Within HSE06, epsilon-Ti2N (P42/mnm) is found to have a cell volume of 72.41 Å³, a number of atoms in the cell of 6 and a volume per atom of 12.07 Å³. AgMgPd2 (Fm-3m) was studied in EAM (force field), where its unit cell volume (16 atoms) equals 271.9 Å³. Fe3O4 (iron(II,III) oxide) (Pmma) was studied in r²SCAN, where its cell volume (14 atoms) equals 149.0 Å³ and its volume per atom equals 10.64 Å³. LaNaO6Zr2 (R3) was studied in r²SCAN, where its volume of the unit cell (hexagonal axes, 30 atoms) equals 407.7 Å³. MnVC2 (Amm2) was studied in GGA-PBEsol, where its volume of the conventional unit cell (Z = 2) equals 63.43 Å³. SnGe (P63/mmc) was studied in r²SCAN, where its volume of the unit cell equals 96.52 Å³ and its number of atoms in the cell equals 4. Ni4Pd2WZn (P-4m2) was studied in MACE-MPA-0 (machine-learned potential), where its unit cell volume (8 atoms) equals 103.0 Å³ and its volume per atom equals 12.87 Å³. orthorhombic PdTi martensite was studied in GGA-PBEsol, where its cell volume (Z = 2) equals 60.36 Å³. CsHgCoF6 (I-4m2) was studied in r2SCAN+U, where its unit-cell volume (18 atoms) equals 312.1 Å³ and its volume per atom equals 17.34 Å³. Within GGA-PBEsol, Co3Al2 (R-3m) is found to have a volume of the conventional unit cell (hexagonal axes) of 370.0 Å³ and a number of atoms in the cell of 30. Within PET-MAD-S 1.6 (machine-learned potential), AlGa4NSb4 (Cm) is found to have a unit cell volume (Z = 2) of 493.2 Å³. SbSe3Y (R3m) was studied in rev-vdW-DF2, where its cell volume (hexagonal axes) equals 413.2 Å³ and its number of atoms in the cell equals 15. Within r²SCAN, AlGaLi2O4 (I-4) is found to have a unit cell volume (16 atoms) of 166.0 Å³. Ca13Ni2Zn4 (Immm) was studied in r²SCAN, where its cell volume equals 1213 Å³ and its number of atoms in the cell equals 38. HgSbAs (R3m) was studied in PET-OMat-S (machine-learned potential) (remark: doubtful: it relaxed to a cell whose proportions differ from the given one's by over 8%), where its conventional cell volume (hexagonal axes, 9 atoms) equals 277.4 Å³. Within GGA-PBEsol, CaPd2Ge2 (I4/mmm) is found to have a unit cell volume (10 atoms) of 183.8 Å³ and a volume per atom of 18.38 Å³.